Calculated properties

Formula, Space group, Case, Functional, Remark, Result, measured
orthorhombic CrMgO₄, Cmcm, -, DFT (r2SCAN), -, heat of formation -2.28 eV atom⁻¹, CrMgO4 (phase not stated): formation enthalpy -321.1 kcal/mol (298 K)
rhombohedral O₈RbS₂V, R3̄, at a temperature of 300 K, r2SCAN+U, -, "κ-weighted median phonon group velocity for transport along the least conductive direction 1.6 km/s; median τ_ph (heat carriers, lowest-κ direction) 5.7 ps", -
monoclinic BaCuF₇Fe, Cc, -, r2SCAN+U, -, C46 2.4 GPa, -
orthorhombic AcCuN₄Th₂, Cmcm, -, hybrid DFT (HSE06), -, calculated bandgap energy 1.78 eV, -
F4̄3m GaAs(110)/Pm3̄m PbTiO₃(110) interface, -, -, r2SCAN+rVV10 with HSE06 band edges, -, VBO (GaAs relative to PbTiO₃) 2.26 eV; CBO (GaAs relative to PbTiO₃) 0.859 eV, -
tetragonal AsBiIn₂, I4̄2d, -, DFT-PBEsol, -, ρ 6.53 g/cm3; energy above the convex hull of competing phases 50 meV/atom; density of states at the Fermi level 0.01 per eV per atom, -
orthorhombic Ag₂S₄SiSr, I222, -, r2SCAN with HSE06 band edges, -, p-type doping limit above the VBM -1.13 eV; n-type doping limit (E_CBM − E_F) 1.45 eV, -
monoclinic Cu₂MoO₅, C2/m, -, DFT (r2SCAN), -, C46 17.4 GPa, -
tetragonal Co₃CuSc₄, P4/mmm, -, r2SCAN+rVV10, 48% if the elements aren't told apart, relative area of the most exposed facet family in the Wulff construction 30 %, -
Zn25Cd2, Cm, far pair, HSEsol, "doubtful: the cells may differ in a second way, such as a distortion that only some of them made, so their differences needn't come from the stated change", density of states within about 0.4 eV of the Fermi energy 0.186 states/eV per atom, -
orthorhombic CrNi₅Pt₂, Pbam, -, DFT (r2SCAN), -, number of electrons in occupied 3d states per Cr atom 5.0; Cr 3d-band center vs. E_F (occupied states) -2.53 eV; number of electrons in occupied 3d states per Ni atom 8.8; Ni 3d-band center vs. E_F (occupied states) -2.08 eV; number of electrons in occupied 5d states per Pt atom 9.0; Pt 5d-band center vs. E_F (occupied states) -4.13 eV, -
amorphous Ta₀.₈Hf₀.₁₃Sc₀.₀₇Ox, -, -, r2SCAN+rVV10, a learned potential made the glass, minimum thermal conductivity at 300 K (Cahill-Pohl model) 0.76 W m-1 K-1; high-temperature amorphous limit of thermal conductivity (Cahill–Pohl) 0.81 W m-1 K-1; longitudinal sound speed c_L 4.09 km/s; S-wave velocity 2.14 km/s, -
In3AlSb4, Pmm2, -, DFT-PBEsol, -, lowest Γ-point phonon frequency excluding acoustic modes (imaginary reported as negative) 36.32 cm^-1; mean κ_lat (T = 300 K) 9.298 W m-1 K-1; lattice thermal conductivity (κ_xx + κ_yy + κ_zz)/3 at 300 K with one isotope per element 9.343 W m-1 K-1, -
rhombohedral BaMgO₈S₂, R3̄, -, DFT (r2SCAN), -, first-order pressure coefficient of the electronic gap 105 meV/GPa; calculated V(dE_g/dV) -5.90 eV; calculated volume deformation potential of the minimum direct band gap -5.47 eV; B 56.3 GPa, -
monoclinic I₇PbSnY, Cm, -, DFT-PBEsol, -, calculated bandgap energy 1.87 eV, -
trigonal AlIrO₆Sc, P3̄1c, -, DFT (r2SCAN), -, EFG V_zz (Sc) -0.91 ×10²¹ V/m²; (V_xx − V_yy)/V_zz at the Sc site 0.12; unsigned quadrupole coupling constant (QCC) of Sc 4.86 MHz; highest pure quadrupole resonance frequency of scandium 1.04 MHz; EFG V_zz (Al) 0.35 ×10²¹ V/m²; (V_xx − V_yy)/V_zz at the Al site 0.29, -
monoclinic Ag₂MgS₃SeSn, Cm, -, r2SCAN+rVV10, -, bulk modulus B_0 57 GPa, -
Co₂PtSi₂, -, "(100) film, thickness ≈ 13 Å, indices referred to the ordered cell, Ir substituted for the outermost Co", HISS, -, calculated bandgap energy 0.00 eV, -
rutile SnO2, P42/mnm, Al on Sn's site next to Zn on Sn's site, hybrid DFT (HSE06), -, ε(2−/3−) − E_v 2.17 eV; E_c − ε(2−/3−) 0.67 eV, -
orthorhombic ErGeSn, Cmcm, -, DFT (r2SCAN), -, "ħω_p (intraband, unscreened) 5.46 eV; lowest bare plasma energy over all polarisations 3.70 eV; lowest volume plasmon energy E_p 15.06 eV; negative of the ratio of the real to the imaginary part of the permittivity at 633 nm 0.12; solar absorptance α_s (opaque) 39 %; light transmittance τ_v of a 10 nm layer 28 %", -
ScZrSi2, Amm2, -, DFT (r2SCAN), -, 3d-projected local density of states at the Fermi level per eV per scandium atom 0.56; 4d-projected local density of states at the Fermi level per eV per zirconium atom 0.69; 3p-projected local density of states at the Fermi level per eV per silicon atom 0.077, -
rhombohedral Ba₂La₄O₇S, R3m, "(0001) biaxial strain, ε_∥ = +4.5%, ε_⊥ = 0", DFT (r2SCAN), without LO-TO splitting, ω_max(Γ) 424 cm^-1, -
orthorhombic Ca₄CuNi₃, Pmm2, -, DFT (r2SCAN), -, "ħω_p (intraband, unscreened) 2.94 eV; lowest bare plasma energy over all polarisations 2.41 eV; lowest volume plasmon energy E_p 7.25 eV; negative of the ratio of the real to the imaginary part of the permittivity at 633 nm 0.14; solar absorptance α_s (opaque) 45 %; light transmittance τ_v of a 10 nm layer 32 %", -
tetragonal Fe₄Pt₅, I4/mmm, -, PBEsol+DMFT, -, maximum dynamically screened moment of a d shell in the paramagnetic state 2.522 Bohr magnetons; instantaneous d-shell moment (maximum over sites) 2.784 Bohr magnetons, -